DFT results

Pd2In3 in P-3m1 was studied in r2SCAN+D3, where its conventional cell volume (Z = 1) equals 98.15 Å³ and its volume per atom equals 19.63 Å³.

Within GGA-PBE, ZnHgSeTe in Pmm2 is found to have a cell volume (4 atoms) of 119.9 Å³.

CaMgNH in I41md was studied in PET-OMat-S (machine-learned potential), where its unit-cell volume (16 atoms) equals 217.8 Å³.

SiTe2 in P-3m1 was studied in LDA, where its unit-cell volume (Z = 1) equals 80.43 Å³.